Calculated properties

Compound & Symmetry & Functional & Result \\
\hline
monoclinic C12H24N2O2 & P21/c, #14 & r2SCAN+rVV10 & mean Bader charge (C) 0.21 e; mean Bader charge (H) 0.09 e; mean Bader charge (O) -1.22 e; mean Bader charge (N) -1.13 e \\
ScNb2Si2 & P4/mbm & r2SCAN meta-GGA & mean Bader charge (Sc) 1.43 e; mean Bader charge (Nb) 0.57 e; mean Bader charge (Si) -1.28 e \\
monoclinic P2V & C2/m, #12 & r2SCAN meta-GGA & mean Bader charge (V) 1.23 e; mean Bader charge (P) -0.61 e \\
monoclinic Sr5Te6Y & C2/m, #12 & r2SCAN+rVV10 & mean Bader charge (Sr) 1.45 e; mean Bader charge (Y) 1.81 e; mean Bader charge (Te) -1.51 e \\
Ag3AuZn4 & I4/mmm & r2SCAN meta-GGA & mean Bader charge (Ag) -0.24 e; mean Bader charge (Au) -0.80 e; mean Bader charge (Zn) 0.38 e \\
monoclinic AuFe2I8Tl & C2/m, #12 & r2SCAN+U+rVV10 & mean Bader charge (Tl) 0.64 e; mean Bader charge (Fe) 1.11 e; mean Bader charge (Au) 0.14 e; mean Bader charge (I) -0.37 e \\
K3P6N11 & P4132 & r2SCAN meta-GGA & mean Bader charge (K) 0.87 e; mean Bader charge (P) 3.63 e; mean Bader charge (N) -2.22 e \\
Sc3Pt7Si4 & C2/m & r2SCAN meta-GGA & mean Bader charge (Sc) 1.69 e; mean Bader charge (Pt) -1.29 e; mean Bader charge (Si) 0.99 e \\
monoclinic Cu3La4Ni & Pm, #6 & r2SCAN meta-GGA & mean Bader charge (La) 1.10 e; mean Bader charge (Ni) -1.22 e; mean Bader charge (Cu) -1.06 e \\
monoclinic C18H14N2S4 & P21/c, #14 & r2SCAN+rVV10 & mean Bader charge (C) 0.06 e; mean Bader charge (H) 0.05 e; mean Bader charge (N) -1.34 e; mean Bader charge (S) 0.25 e \\
Pd4SnSe8 & F-43m & r2SCAN meta-GGA & mean Bader charge (Pd) 0.30 e; mean Bader charge (Sn) 1.04 e; mean Bader charge (Se) -0.28 e \\
monoclinic AsI5Na2 & Cm, #8 & r2SCAN+rVV10 & mean Bader charge (Na) 0.87 e; mean Bader charge (As) 0.62 e; mean Bader charge (I) -0.47 e \\
monoclinic GePd8Te2 & C2/m, #12 & r2SCAN meta-GGA & mean Bader charge (Pd) -0.14 e; mean Bader charge (Ge) 0.52 e; mean Bader charge (Te) 0.30 e \\
Ti8NiPd3 & P4/mmm & r2SCAN meta-GGA & mean Bader charge (Ni) -1.45 e; mean Bader charge (Pd) -1.46 e \\
tetragonal Al4Ru5Sc & P4/mmm, #123 & r2SCAN meta-GGA & mean Bader charge (Sc) 1.47 e; mean Bader charge (Ru) -1.90 e; mean Bader charge (Al) 2.01 e \\
La6GeP4 & Cmcm & r2SCAN+rVV10 & mean Bader charge (La) 1.52 e; mean Bader charge (Ge) -1.95 e; mean Bader charge (P) -1.79 e \\